Simulation summary

formula & symmetry & method & result \\
\hline
InN (indium nitride) & - & DFT (LDA) & unit cell volume 61.08 Å³; number of formula units Z 2 \\
SnZrF$_6$ (tin zirconium fluoride) & R$\bar{3}$ & DFT-r2SCAN & unit cell volume (hexagonal axes, 24 atoms) 516.0 Å³ \\
Ta$_2$Pt$_2$S$_6$TeSe & Cm & DFT-PBEsol & unit cell volume 471.7 Å³; number of formula units Z 2; volume per atom 19.65 Å³ \\
Sr5O4Se & C2/m & DFT-HSE06 & unit cell volume 409.8 Å³; number of formula units Z 2 \\
Sr$_3$Lu$_4$O$_9$ (strontium lutetium oxide) & R32 & DFT-PBEsol & unit cell volume (hexagonal axes, 48 atoms) 728.6 Å³; volume per atom 15.18 Å³ \\
ordered Hf$_{0.8}$Zr$_{0.2}$ & I4/m & HISS & unit cell volume 232.4 Å³; number of atoms in the cell 10 \\
Co-Ru compound CoRu & P4/mmm & DFT-PBEsol & unit cell volume 23.44 Å³; number of atoms in the cell 2 \\
HgF$_2$·H$_2$O & Cm & r2SCAN+rVV10 & unit cell volume (12 atoms) 134.5 Å³ \\
AgPbSeF & P4/nmm & r2SCAN+rVV10+SOC & unit cell volume (8 atoms) 158.6 Å³ \\
AuGaTe2 & P3m1 & r2SCAN+rVV10 & unit cell volume 228.9 Å³; number of formula units Z 2 \\
BaBi$_2$S$_4$ (barium bismuth sulfide) & R$\bar{3}$m & rVV10 & unit cell volume (hexagonal axes) 597.7 Å³; number of atoms in the cell 21 \\
alpha-anhydrous cadmium sulfate & Pmn21 & PET-OMAD-S (machine-learned potential) & unit cell volume 147.9 Å³; number of atoms in the cell 12 \\
NaHoTi$_2$O$_6$ (sodium holmium titanium oxide) & Pmc2$_1$ & DFT-r2SCAN & unit cell volume (20 atoms) 219.2 Å³; volume per atom 10.96 Å³ \\
orthorhombic BaI$_2$ & - & optB88-vdW & unit cell volume 504.2 Å³; number of formula units Z 4 \\
Sc8Ni2Ru & C2/m & DFT-r2SCAN & unit cell volume 432.1 Å³; number of atoms in the cell 22; volume per atom 19.64 Å³ \\
W-Pd compound WPd$_4$ & I4/m & PET-OMAD-S (machine-learned potential) & unit cell volume (10 atoms) 145.3 Å³ \\
Ba$_2$HgAuAs$_2$ (barium mercury gold arsenide) & P$\bar{6}$m2 & DFT-PBEsol & unit cell volume 166.8 Å³; number of atoms in the cell 6; volume per atom 27.80 Å³ \\
Ba$_4$Ti$_3$Si(BO$_3$)$_8$ & R$\bar{3}$c & r2SCAN+rVV10 & unit cell volume (hexagonal axes, 240 atoms) 2784 Å³ \\
Sc$_3$BSn & Pm$\bar{3}$m & PET-OMAD-S (machine-learned potential) & unit cell volume (Z = 1) 97.43 Å³ \\
IrO2 & Pa-3 & optB88-vdW & unit cell volume 118.8 Å³; number of formula units Z 4; volume per atom 9.901 Å³ \\
SrGe$_2$Br$_5$Cl & Cm & DFT-r2SCAN & unit cell volume (Z = 2) 594.4 Å³ \\
Ag$_2$GaAlO$_4$ (silver gallium aluminum oxide) & P$\bar{3}$m1 & DFT-HSE06 & unit cell volume (8 atoms) 92.24 Å³ \\
CoRhZrTe6 & C2/m & r2SCAN+rVV10 & unit cell volume 932.0 Å³; number of formula units Z 4 \\
Sr2O(CO3) & Amm2 & DFT-r2SCAN & unit cell volume (14 atoms) 211.5 Å³; volume per atom 15.11 Å³ \\
NaAg$_4$P$_2$ (sodium silver phosphide) & R$\bar{3}$m & DFT-PBEsol & unit cell volume (hexagonal axes, 21 atoms) 388.7 Å³ \\
MgSn$_4$Te$_5$ (magnesium tin telluride) & R$\bar{3}$m & DFT-PBEsol & unit cell volume (hexagonal axes) 905.0 Å³; number of formula units Z 3 \\
W-Al compound WAl$_5$ & R$\bar{3}$c & DFT-PBEsol & unit cell volume (hexagonal axes) 546.0 Å³; number of formula units Z 6; volume per atom 15.17 Å³ \\
RuB & Immm & optB88-vdW & unit cell volume (Z = 4) 83.88 Å³ \\
Cs$_2$Rb$_2$AuIBr$_2$ & Cmmm & r2SCAN+D3(BJ) & unit cell volume (Z = 2) 744.1 Å³; volume per atom 46.51 Å³ \\
Pt$_3$Se$_2$ (platinum selenide) & Cmmm & r2SCAN+rVV10 & unit cell volume (150 atoms) 3063 Å³; volume per atom 20.42 Å³ \\
TiNbSe$_4$ (titanium niobium selenide) & C2/m & DFT-PBEsol & unit cell volume 563.9 Å³; number of formula units Z 4 \\
Ti$_4$GaGe (titanium gallium germanide) & P4/mmm & DFT-PBEsol & unit cell volume (Z = 1) 93.96 Å³ \\